First-principles data

Within r2SCAN+U+rVV10, Rb₂CrCl₄F₂ (#69) is found to have a c-axis hole effective mass of 1.0 m0, an effective hole mass parallel to b of 1.1 m0 and a hole effective mass along [100] of 44 m0. CsRb3Bi2O5 (Cm) was studied in r²SCAN, where its c-axis hole effective mass equals 7.4 m0, its effective hole mass parallel to b equals 11 m0 and its hole effective mass perpendicular to the bc plane equals 46 m0. Within r²SCAN, BaMgBe₂Cl₈ (#148) is found to have a valence-band hole effective mass within the ab plane of 9.6 m0 and a c-axis hole effective mass of 11 m0. Within r2SCAN+U, MgW₄O₁₂ (#1) is found to have a m_h at 10° to [001] of 0.74 m0 and an effective hole mass 11° away from the [110] direction of 1.1 m0. Cs₂PbBrCl₃ (#107) was studied in r2SCAN+rVV10, where its valence-band hole effective mass within the ab plane equals 0.26 m0. CsMoSbO6 (Ima2) was studied in r²SCAN, where its effective hole mass parallel to b equals 2.5 m0, its hole effective mass along [100] equals 2.5 m0 and its c-axis hole effective mass equals 4.9 m0. Within r²SCAN, In₃Ga₂F₉ (#167) is found to have a valence-band hole effective mass within the ab plane of 4.4 m0 and a c-axis hole effective mass of 11 m0. Within r2SCAN+U+rVV10, K2MnI2Br2 (C2/m) is found to have a c-axis hole effective mass of 0.60 m0 and an effective hole mass parallel to b of 1.1 m0. Within r2SCAN+rVV10, HgGeI4 (C2/m) is found to have an effective hole mass parallel to b of 0.50 m0, a hole effective mass m_h* at 5° from [100] of 0.95 m0 and a hole effective mass m_h* at 5° from the (001) normal of 3.7 m0. C₁₅H₁₁N₃O₃ (#9) was studied in r2SCAN+rVV10, where its effective hole mass parallel to b equals 5.0 m0, its effective hole mass 4° away from the [101̄] direction equals 13 m0 and its effective hole mass 20° away from the [101] direction equals 39 m0. MgCdSn₂P₄ (#82) was studied in r2SCAN+rVV10, where its valence-band hole effective mass within the ab plane equals 0.56 m0 and its c-axis hole effective mass equals 0.52 m0. PbInBr₂F (#59) was studied in r2SCAN+rVV10, where its hole effective mass along [100] equals 0.51 m0, its effective hole mass parallel to b equals 0.58 m0 and its c-axis hole effective mass equals 2.6 m0. Within r²SCAN, Ra2Cu2O3 (C2/m) is found to have a m_h at 8° to [001] of 3.9 m0, an effective hole mass parallel to b of 6.8 m0 and a hole effective mass at 8 degrees from the direction perpendicular to the bc plane of 16 m0. Within r2SCAN+rVV10, ZnSb4(NH3)6S7 (P-1) is found to have a hole effective mass m_h* at 13° from [100] of 4.2 m0, a hole mass 16° off the (010) normal of 5.0 m0 and a m_h at 10° to [001] of 16 m0. Within r2SCAN+rVV10, Rb3Sm2HoTe6 (C2/m) is found to have a hole effective mass along [100] of 0.38 m0, an effective hole mass parallel to b of 0.38 m0 and an effective hole mass along the ab-plane normal of 2.4 m0. Within r²SCAN, Ba2AcPuO6 (P21/c) is found to have a c-axis hole effective mass of 8.0 m0 and an effective hole mass parallel to b of 14 m0. Within r2SCAN+rVV10, CaSnI4 (P2/m) is found to have a hole effective mass m_h* at 18° from the (001) normal of 0.57 m0, an effective hole mass parallel to b of 2.0 m0 and a hole effective mass m_h* at 18° from [100] of 3.0 m0. Within r2SCAN+U, MgFeSiO₄ (#62) is found to have a c-axis hole effective mass of 25 m0 and a hole effective mass along [100] of 45 m0. RbNi(SeO4)2 (R-3) was studied in r2SCAN+U, where its valence-band hole effective mass within the ab plane equals 11 m0 and its c-axis hole effective mass equals 16 m0. Within r²SCAN, LaBi₇Ti₆O₂₄ (#1) is found to have an effective hole mass along a direction 3 degrees from the crystallographic b axis of 2.5 m0 and a hole effective mass m_h* at 3° from [100] of 13 m0. YBO₂Se (#36) was studied in r²SCAN, where its c-axis hole effective mass equals 0.41 m0 and its hole effective mass along [100] equals 0.79 m0. Within r²SCAN, TlZnScF₆ (#74) is found to have a hole effective mass along [100] of 1.3 m0. C₆H₁₀N₁₈O₂ (#2) was studied in r2SCAN+rVV10, where its effective hole mass 11° away from the [011̄] direction equals 9.9 m0. Na3VCl6 (C2) was studied in r2SCAN+U+rVV10, where its effective hole mass parallel to b equals 4.8 m0, its hole effective mass m_h* at 10° from [100] equals 5.2 m0 and its hole effective mass m_h* at 10° from the (001) normal equals 17 m0.